Simulation summary

zinc germanium arsenide (110) (I-42d)/Ga2AsP (112) (P-4m2) [zincblende (110)] junction, coincidence cell 2 / HSE06 (remark: not checked against measurements) / ΔE_v (film relative to the substrate) 0.28 eV / ΔE_c (film relative to the substrate) -0.44 eV
boron phosphide (111)B (F-43m)/molybdenum disulfide (0001) (R3m) junction / r²SCAN+rVV10 with HSE06 band edges / ΔE_v (film relative to the substrate) -0.45 eV / ΔE_c (film relative to the substrate) 0.09 eV
ScAlN2 (010) (Pmc21) [wurtzite (10-10)]/zinc metavanadate (001) (C2/m) junction / r²SCAN+rVV10 with HSE06 band edges / ΔE_v (film relative to the substrate) 1.08 eV / ΔE_c (film relative to the substrate) 1.70 eV
yttrium oxyfluoride (0001) (R-3m)/zinc sulfide (111)A (F-43m) junction / r²SCAN+rVV10 with HSE06 band edges / ΔE_v (film relative to the substrate) -1.90 eV / ΔE_c (film relative to the substrate) 1.36 eV
GST (0001) (P-3m1)/hafnium oxide (111) (Fm-3m) junction / r²SCAN+rVV10 with HSE06 band edges / ΔE_v (film relative to the substrate) 3.32 eV / ΔE_c (film relative to the substrate) -1.78 eV
barium magnesium tungstate (100) (Fm-3m)/ruthenium diarsenide (010) (Pnnm) junction / r²SCAN+rVV10 with HSE06 band edges / ΔE_v (film relative to the substrate) -1.08 eV / ΔE_c (film relative to the substrate) 2.21 eV
silver chloride (100) (Fm-3m)/BST50 (110) (I4mm) [perovskite (100)] junction / r²SCAN+rVV10 with HSE06 band edges / ΔE_v (film relative to the substrate) 1.27 eV / ΔE_c (film relative to the substrate) 0.327 eV
magnesium aluminate (100) (Fd-3m)/PZT 50/50 (110) (I4mm) [perovskite (100)] junction / r²SCAN+rVV10 with HSE06 band edges / ΔE_v (film relative to the substrate) -2.55 eV
barium magnesium niobate (11-20) (P-3m1)/hafnium oxide (100) (P42/nmc) junction / r²SCAN+rVV10 with HSE06 band edges / ΔE_v (film relative to the substrate) 0.335 eV / ΔE_c (film relative to the substrate) -1.71 eV
hafnium trisulfide (001) (P21/m)/silicon disulfide (110) (Ibam) junction / r²SCAN+rVV10 with HSE06 band edges / ΔE_v (film relative to the substrate) 0.270 eV / ΔE_c (film relative to the substrate) -1.67 eV
F-43m CdSe(100) on P-4m2 CdZnTe2(001) [zincblende (100)], fit 4 / r²SCAN+rVV10 (remark: not checked against measurements) / ΔE_v (film relative to the substrate) -0.74 eV / ΔE_c (film relative to the substrate) -0.94 eV
gallium arsenide (110) (F-43m)/boron arsenate (100) (I-4) junction / r²SCAN+rVV10 with HSE06 band edges / ΔE_v (film relative to the substrate) 6.11 eV / ΔE_c (film relative to the substrate) 0.67 eV